ZnGa2O4(111) (Fd-3m) on a MoSe2(0001) (P63/mmc) substrate was studied in r²SCAN+rVV10, where its W_sep equals 0.814 J/m², its shortest distance across the interface equals 2.34 Å and its interface dipole equals 0.728 eV.
Within r²SCAN+rVV10, P-43m Cu3NbSe4(110) on I-42d CdSiAs2(110) is found to have a W_sep of 0.73 J/m², a shortest distance across the interface of 2.28 Å and an interface dipole of -0.24 eV.
Within r²SCAN+rVV10, I4/mcm Ni2B(211) on P4/nmm ZrS(001) is found to have a W_sep of 1.92 J/m², a shortest distance across the interface of 2.18 Å and an interfacial contact potential of 1.93 eV.
Ta2C(0001) (P-3m1) on an AlNbO4(001) (C2/m) substrate was studied in r²SCAN+rVV10 (remark: this method failed a lab check: work of separation), where its W_sep equals 2.26 J/m².
AlInP2(100) (P-4m2) [zincblende (110)] on a BeS(110) (F-43m) substrate was studied in r²SCAN+rVV10, where its W_sep equals 0.301 J/m², its shortest distance across the interface equals 2.16 Å and its interface dipole equals 0.383 eV.
P63/mmc YSF(10-10) on Fd-3m Ge(100), fit 2 was studied in r²SCAN+rVV10, where its W_sep equals 0.687 J/m², its shortest distance across the interface equals 2.28 Å and its interface dipole equals 0.220 eV.
Within r²SCAN+rVV10, Sb2Se3(100) (Pnma) on an InP(110) (F-43m) substrate is found to have a W_sep of 0.343 J/m², a shortest distance across the interface of 2.82 Å and an interface dipole of -0.744 eV.
Within r²SCAN+rVV10, BeTe(110) (F-43m) on an Ag2ZnSnS4(001) (I-42m) substrate is found to have a W_sep of 0.33 J/m², a shortest distance across the interface of 2.81 Å and an interface dipole of -0.82 eV.
Within r²SCAN+rVV10, P42/mnm TaO2(100) on Ia-3 Lu2O3(110) (remark: this method failed a lab check: work of separation) is found to have a W_sep of 2.16 J/m².
BaZnF4(010) (Cmc21) on an AgAlO2(10-10) (P63/mmc) substrate was studied in r²SCAN+rVV10, where its W_sep equals 0.67 J/m², its shortest distance across the interface equals 2.15 Å and its interface dipole equals -1.18 eV.
Ca2V2O7(001) (P-1) on a Na2HgO2(110) (I4/mmm) substrate was studied in r²SCAN+rVV10, where its W_sep equals 0.767 J/m², its shortest distance across the interface equals 2.15 Å and its interface dipole equals 1.04 eV.
Within r²SCAN+rVV10, CoPt(101) (P4/mmm) on a VRh3(111) (Pm-3m) substrate is found to have a W_sep of 4.82 J/m², a shortest distance across the interface of 2.62 Å and an interfacial contact potential of -0.0537 eV.
Within r²SCAN+rVV10, Ca3BiN(110) (Pm-3m) on a CuI(110) (F-43m) substrate is found to have a W_sep of 0.46 J/m², a shortest distance across the interface of 2.55 Å and an interface dipole of -1.29 eV.
Within r²SCAN+rVV10, P-3m1 Ta2C(01-11) on Pm-3m BaMoO3(110) is found to have a W_sep of 2.53 J/m², a shortest distance across the interface of 2.01 Å and an interfacial contact potential of 1.12 eV.
Within r²SCAN+rVV10, SrTiO3(110) (Pm-3m) on an Y2O3(110) (Ia-3) substrate is found to have a W_sep of 1.32 J/m², a shortest distance across the interface of 2.18 Å and an interface dipole of 1.88 eV.
ZrMo2O8(001) (C2/c) on a Ge(110) (Fd-3m) substrate was studied in r²SCAN+rVV10, where its W_sep equals 0.857 J/m², its shortest distance across the interface equals 1.81 Å and its interface dipole equals 0.611 eV.
PbTe(110) (Fm-3m) on a GaP(110) (F-43m) substrate was studied in r²SCAN+rVV10, where its W_sep equals 0.55 J/m², its shortest distance across the interface equals 2.69 Å and its interface dipole equals -0.85 eV.
Within r²SCAN+rVV10, ZrSi2(021) (Cmcm) on an Al(111) (Fm-3m) substrate is found to have a W_sep of 2.07 J/m², a shortest distance across the interface of 2.41 Å and an interfacial contact potential of 0.77 eV.
Pm-3m RuAl(110) on R-3m CuInO2(01-12) was studied in r²SCAN+rVV10 (remark: this method failed a lab check: work of separation), where its W_sep equals 1.97 J/m².
Within r²SCAN+rVV10, MoTe2(001) (P21/m) on a MgO(100) (Fm-3m) substrate (remark: this method failed a lab check: work of separation) is found to have a W_sep of 0.387 J/m².
Within r²SCAN+rVV10, Ca(100) (Fm-3m) on a Pt(100) (Fm-3m) substrate is found to have a W_sep of 3.79 J/m², a shortest distance across the interface of 2.88 Å and an interfacial contact potential of -2.95 eV.
Fd-3m La2Hf2O7(110) on Fd-3m La2Zr2O7(110) was studied in r²SCAN+rVV10, where its W_sep equals 2.84 J/m², its shortest distance across the interface equals 2.08 Å and its interface dipole equals 0.146 eV.
Ni2In3(01-11) (P-3m1) on a TmNiSb(110) (F-43m) substrate was studied in r²SCAN+rVV10 (remark: this method failed a lab check: work of separation), where its W_sep equals 1.86 J/m².
ScAl3(100) (Pm-3m) on a Ti3AlN(100) (Pm-3m) substrate was studied in r²SCAN+rVV10, where its W_sep equals 3.67 J/m², its shortest distance across the interface equals 2.82 Å and its interfacial contact potential equals 0.31 eV.
ZnSnP2(100) (I-42d) on a PbTiO3(100) (P4mm) substrate was studied in r²SCAN+rVV10, where its W_sep equals 0.420 J/m², its shortest distance across the interface equals 2.71 Å and its interface dipole equals -0.634 eV.
Zn(0001) bonded to Sr-terminated SrZrO3(101) was studied in r²SCAN+rVV10 (remark: this method failed a lab check: a work of adhesion's change between two substrates), where its W_sep equals 0.910 J/m², its adhesion work (no more than twice the surface energy of the metal) equals 0.910 J/m² and its wetting angle equals 54.8 deg.
ZnSe(110) (F-43m) on a LiBr(100) (Fm-3m) substrate was studied in r²SCAN+rVV10, where its W_sep equals 0.309 J/m², its shortest distance across the interface equals 2.64 Å and its interface dipole equals 0.395 eV.
Within r²SCAN+rVV10, As(0001) (R-3m) on a Ti5Te4(100) (I4/m) substrate is found to have a W_sep of 0.30 J/m², a shortest distance across the interface of 2.50 Å and an interfacial contact potential of 0.85 eV.
Within r²SCAN+rVV10, Nb3B2(110) (P4/mbm) on an AuBr(001) (P42/ncm) substrate (remark: this method failed a lab check: work of separation) is found to have a W_sep of 2.56 J/m².
Fm-3m Ag(111) on I41/a ZrGeO4(001) was studied in r²SCAN+rVV10 (remark: this method failed a lab check: work of separation), where its W_sep equals 0.612 J/m².
TiS3(10-1) (P21/m) on a Ba3Nb2O8(01-12) (R-3m) substrate was studied in r²SCAN+rVV10, where its W_sep equals 0.46 J/m², its shortest distance across the interface equals 1.96 Å and its interface dipole equals 0.64 eV.
NbRuSb(100) (F-43m) on a BaTiO3(100) (P4mm) substrate was studied in r²SCAN+rVV10, where its W_sep equals 1.56 J/m², its shortest distance across the interface equals 1.94 Å and its interface dipole equals -0.0929 eV.